Q: What does PBEsol give for FeCoMnNi (space group Pmmm) (remark: another spin order may be lower)?
A: The net moment per formula unit is 4.14 μB.

Q: What does r2SCAN give for GdGePt (space group P-6m2, No. 187) (remark: the magnetic order is undecided)?
A: The net moment per formula unit is 7.22 μB.

Q: What does r2SCAN give for Y2O2(SO4) (space group C2/c)?
A: The net moment per formula unit is 0.00 μB.

Task: estimate the r2SCAN result for HfO4V (space group C2/m, No. 12).
Answer: net moment per formula unit 1.00 μB

Q: What does r2SCAN give for GeOZr3 (space group Cmcm, No. 63)?
A: The net moment per formula unit is 0.00 μB.

Task: estimate the r2SCAN result for AuFe2Rh (space group I4/mmm, No. 139).
Answer: net moment per formula unit 7.15 μB

Q: What does optPBE-vdW give for FeHf5S6 (space group P-31m, No. 162) (remark: not the ground state)?
A: The net moment per formula unit is 3.69 μB.

Q: What does r2SCAN give for F2Mn2O4S (space group C2/c, No. 15)?
A: The net moment per formula unit is 0.00 μB.

Task: estimate the r2SCAN result for LiOSc3 (space group Pm-3m, No. 221).
Answer: net moment per formula unit 1.07 μB

Q: What does r2SCAN give for Ge3W5 (space group P4/nmm, No. 129)?
A: The net moment per formula unit is 0.00 μB.

Task: estimate the rev-vdW-DF2 result for CoFeNi2 (space group Pmmm, No. 47) (remark: not the ground state).
Answer: net moment per formula unit 0.00 μB

Q: What does r2SCAN give for Ba3Bi2O6 (space group I4/mmm)?
A: The net moment per formula unit is 0.00 μB.

Task: estimate the r2SCAN+rVV10 result for LuNPt (space group F-43m, No. 216).
Answer: net moment per formula unit 0.00 μB

Q: What does r2SCAN give for CaNaO4Sb (space group Pbcn, No. 60)?
A: The net moment per formula unit is 0.00 μB.

Q: What does r2SCAN give for LaNaO6Re2 (space group Pmn21, No. 31)?
A: The net moment per formula unit is 0.00 μB.

Q: What does r2SCAN give for Fe13Ge3 (space group Pm-3m)?
A: The net moment per formula unit is 33.29 μB.

Q: What does r2SCAN give for distrontium divanadate (Sr2V2O7) (space group C2/m, No. 12)?
A: The net moment per formula unit is 0.00 μB.

Q: What does LDA give for AsErNi (space group F-43m, No. 216) (remark: another spin order may be lower)?
A: The net moment per formula unit is 2.86 μB.

Q: What does r2SCAN give for BZO (BaZrO3) (space group I4/mcm, No. 140)?
A: The net moment per formula unit is 0.00 μB.

Q: What does r2SCAN+rVV10 give for lithium hexafluoroantimonate(V) (LiSbF6) (space group R-3, No. 148)?
A: The net moment per formula unit is 0.00 μB.

Q: What does PBE+U give for Y3Mn2Bi3O14 (space group R-3m)?
A: The net moment per formula unit is 0.02 μB.

Task: estimate the r2SCAN result for As2HfSc (space group P4/mmm, No. 123).
Answer: net moment per formula unit 0.00 μB

Task: estimate the r2SCAN result for O6S2Sr4 (space group C222, No. 21).
Answer: net moment per formula unit 0.00 μB

Q: What does r2SCAN give for KScF4 (space group P4/mmm)?
A: The net moment per formula unit is 0.00 μB.